RbRhF6 (R-3) | r²SCAN | ΔE_f: -2.08 eV/atom
amorphous Si0.7Mg0.3O1.7/GaN heterojunction | dielectric-dependent PBE0 (remark: a learned potential made the glass) | calculated dielectric film band gap (E_g): 8.44 eV
Zr2Zn2In (Cmmm) | r²SCAN | ρλ product along the least favorable axis: 23.1 ×10⁻¹⁶ Ω m²
K2CaCuBr5 (Cmc21) | r2SCAN+SOC | electronic band gap at the r2SCAN+SOC level: 2.66 eV
K2MgBr3F (Immm) | r2SCAN+rVV10 | electron effective mass for density of states calculations: 0.36 m_e | conduction band effective density of states N_c at 300 K: 5.5e+18 cm⁻³ | energy separation to the next conduction band: 1.11 eV | m_h*: 1.4 m_e | density-of-states mass m_d* for holes: 2.3 m_e | N_v at 300 K: 8.8e+19 cm⁻³
In2Ag2TeS3 (C2, No. 5), T = 300 K | r2SCAN+rVV10 | cubic anharmonic force as a percentage of the harmonic force at classical thermal displacements: 24 | percentage share of four-phonon interactions in the scattering of heat-conducting phonons: 33 | tunnelling contribution as a percentage of thermal conductivity: 18
AlZnLa3S7 (P6_3, No. 173) | r²SCAN (remark: signs depend on the cell's orientation) | piezoelectric matrix element d14 (strain-charge form): -0.1 pC/N | piezoelectric matrix element d15 (strain-charge form): 4.3 pC/N | piezoelectric matrix element d31 (strain-charge form): 15.0 pC/N | piezoelectric matrix element d33 (strain-charge form): -41.3 pC/N
AlCuNa2F7 (Imma, No. 74) | r²SCAN | CBM effective mass: 10.00 m_e